Calculated properties

r2SCAN meta-GGA predicts that CsNa2VO4 (space group I-42m) has an effective mass of electrons of 1.91 m₀.

r2SCAN meta-GGA gives trigonal SrSn2Te3 (strontium tin telluride) (space group P-3m1) an effective mass of electrons of 0.19 m₀.

r2SCAN+rVV10 predicts that C24H32FeN2O10 (space group P-1) has an effective mass of electrons of 3.70 m₀.

HSE06 hybrid DFT predicts that tetragonal CaGeAs2 (space group I-42d) has an effective mass of electrons of 0.42 m₀.

r2SCAN meta-GGA gives monoclinic LaYTa2O8 (lanthanum yttrium tantalum oxide) (space group P2) an effective mass of electrons of 1.68 m₀.

r2SCAN meta-GGA gives cubic Ba2PtHfO6 (barium platinum hafnium oxide) (space group Fm-3m) an effective mass of electrons of 0.52 m₀.

DFT-LDA predicts that orthorhombic barium platinate (space group Cmcm) has an effective mass of electrons of 2.22 m₀.

r2SCAN+U gives SrCoRuO5 (space group C2/c) an effective mass of electrons of 1.30 m₀.

r2SCAN meta-GGA predicts that orthorhombic SrZnOSe (space group Pnma) has an effective mass of electrons of 0.25 m₀.

r2SCAN+rVV10 predicts that Cs2CdBr3Cl (space group Immm) has an effective mass of electrons of 0.48 m₀.

r2SCAN+U gives tetragonal CaV4O9 (calcium vanadium oxide) (space group P4/n) an effective mass of electrons of 13.00 m₀.

r2SCAN+rVV10 gives BaAu2GeSeS3 (space group P1) an effective mass of electrons of 0.33 m₀.